Calculated properties

| formula | space group | system | method | remark | result |
|---|---|---|---|---|---|
| ZrRuPdGa intermetallic | I-4m2 | neutral antisite Ru on the Zr sublattice (Ru_Zr), 32-atom supercell | HISS | - | electronic density of states near the Fermi level (within about 0.4 eV) 0.263 states/eV per atom |
| Mn4Al4Si3Ge | I4mm | - | optPBE-vdW | - | electronic density of states near the Fermi level (within about 0.4 eV) 0.526 states/eV per atom; near-E_F spin polarization -44.14 %; largest on-site spin moment 1.593 μ_B |
| ZrMoCN | P31m | - | r²SCAN+SOC | - | electronic density of states near the Fermi level (within about 0.4 eV) 0.437 states/eV per atom |
| Sc2BiS | R-3m | W substituting for Bi, 1 in 7 | HSE06 | - | electronic density of states near the Fermi level (within about 0.4 eV) 0.460 states/eV per atom |
| calcium bismuth oxide Ca7Bi3O2 | I4/mmm | - | r2SCAN | - | electronic density of states near the Fermi level (within about 0.4 eV) 0.387 states/eV per atom |
| Ta2WSe2Te4 | P3m1 | neutral Ta monovacancy (V_Ta) (site 2 of 2), 36-atom supercell | HSE03 | doubtful: the cells may differ in a second way, such as a distortion that only some of them made, so their differences needn't come from the stated change | electronic density of states near the Fermi level (within about 0.4 eV) 0.333 states/eV per atom |
| Co10NiPtAl4 | Imm2 | -4.5% uniaxial strain along [100] | WC | - | electronic density of states near the Fermi level (within about 0.4 eV) 1.153 states/eV per atom; near-E_F spin polarization -60.77 %; largest on-site spin moment 1.363 μ_B |
| La3Pd4Ga4 intermetallic | Immm | in the La3Pd4Si4 lattice | PBEsol | - | electronic density of states near the Fermi level (within about 0.4 eV) 0.773 states/eV per atom |
| Sr3Zn3Ga intermetallic | P-1 | - | HSE06 | - | electronic density of states near the Fermi level (within about 0.4 eV) 0.552 states/eV per atom |
| zirconium iridium bismuth antimonide Zr6IrBiSb | P-62c | - | PBEsol | - | electronic density of states near the Fermi level (within about 0.4 eV) 0.812 states/eV per atom; total energy with respect to the P-6-ordered phase 3.604 meV per atom |
| Y2Cu4AlGe3 | C222 | Sn substituting for Ge (5-fold site), 1 in 9 | HSE06 | - | electronic density of states near the Fermi level (within about 0.4 eV) 0.265 states/eV per atom |
| Hf3Si2 | P4/mbm | - | r²SCAN+rVV10 | - | electronic density of states near the Fermi level (within about 0.4 eV) 0.616 states/eV per atom |
| Ag5Al | P4/mmm | neutral Al-on-Ag antisite (site 3 of 3), 24-atom cell | AM05 | - | electronic density of states near the Fermi level (within about 0.4 eV) 0.256 states/eV per atom |
| Co2Si | Fm-3m | - | r²SCAN-L | - | electronic density of states near the Fermi level (within about 0.4 eV) 1.418 states/eV per atom |
| Sr4Pd2Au intermetallic | R-3m | R-3m-type order, 50% pairs of dissimilar atoms | PBEsol | - | electronic density of states near the Fermi level (within about 0.4 eV) 0.511 states/eV per atom; energy relative to the R-3m ordering with 100% unlike pairs -7.501 meV per atom |
| TaWV2GeSi | Pm | - | PBEsol | - | electronic density of states near the Fermi level (within about 0.4 eV) 0.578 states/eV per atom |
| Ca6NiPd2In3 intermetallic | Cmmm | - | LDA | - | electronic density of states near the Fermi level (within about 0.4 eV) 0.584 states/eV per atom |
| Nb4S5Se3 | Cm | - | LDA | - | electronic density of states near the Fermi level (within about 0.4 eV) 0.703 states/eV per atom |
| LaYIr2Zn intermetallic | Pmmn | - | BEEF-vdW | - | electronic density of states near the Fermi level (within about 0.4 eV) 0.589 states/eV per atom |
| Mg6ZnGa | Amm2 | - | PBEsol | - | electronic density of states near the Fermi level (within about 0.4 eV) 0.359 states/eV per atom |
| Ta3Pb intermetallic | I-42m | -1.5% (110) biaxial strain | r²SCAN+rVV10 | - | electronic density of states near the Fermi level (within about 0.4 eV) 0.533 states/eV per atom |
| BaMgGa intermetallic | P4/nmm | Ca at the Mg position (Ca_Mg), 1 of 8 replaced | PBEsol | - | electronic density of states near the Fermi level (within about 0.4 eV) 0.800 states/eV per atom |
| Mg3AuZn2 intermetallic | P4/mmm | Cd at the Zn position (Cd_Zn), 1 of 8 replaced | LDA | - | electronic density of states near the Fermi level (within about 0.4 eV) 0.287 states/eV per atom |
| Ti3Sn intermetallic | Pm-3m | Fe at the Ti position (Fe_Ti), 1 of 24 replaced | HSEsol | - | electronic density of states near the Fermi level (within about 0.4 eV) 0.550 states/eV per atom; near-E_F spin polarization -0.61 %; net μ_spin per cell 4.304 μ_B; largest on-site spin moment 3.157 μ_B |
| Fe4Co5Ni7 intermetallic | P2/m | neutral Fe monovacancy (V_Fe) (site 4 of 4), 32-atom supercell | r²SCAN+rVV10 | - | electronic density of states near the Fermi level (within about 0.4 eV) 0.712 states/eV per atom; near-E_F spin polarization -62.65 %; net μ_spin per cell 48.25 μ_B; largest on-site spin moment 3.099 μ_B |
| La5B2N4O2 | P-1 | - | OFR2 | - | electronic density of states near the Fermi level (within about 0.4 eV) 0.254 states/eV per atom |
| Tl5Te3 | I4/mcm | Se substituting for Te (10-fold site), 1 in 12 | PBEsol | - | electronic density of states near the Fermi level (within about 0.4 eV) 0.371 states/eV per atom |
| Mo2V2S3Te5 | P3m1 | neutral antisite vanadium on the Te sublattice (site 5 of 5), 36-atom supercell | LDA | - | electronic density of states near the Fermi level (within about 0.4 eV) 0.469 states/eV per atom; near-E_F spin polarization -6.03 %; net μ_spin per cell 2.609 μ_B; largest on-site spin moment 0.761 μ_B |
| vanadium indium oxide VIn3O6 | R3 | - | PBEsol | - | electronic density of states near the Fermi level (within about 0.4 eV) 0.367 states/eV per atom; near-E_F spin polarization 93.67 %; largest on-site spin moment 1.694 μ_B; energy of mixing ΔE_mix (reference states: In2O3 and V2O3, both in space group R-3c) 70.21 meV per atom |
| TaMo3S4Te4 | Pm | Bi substituting for Te (site 3 of 4), 1 in 8 | HSE06 | - | electronic density of states near the Fermi level (within about 0.4 eV) 0.192 states/eV per atom |
| zirconium titanium nickel silicide Zr2Ti5NiSi8 | Pm | - | r²SCAN+rVV10 | - | electronic density of states near the Fermi level (within about 0.4 eV) 0.502 states/eV per atom |
| HfInN2 | P4/mmm | 3 + 3 superlattice | HSE06 | - | electronic density of states near the Fermi level (within about 0.4 eV) 0.151 states/eV per atom |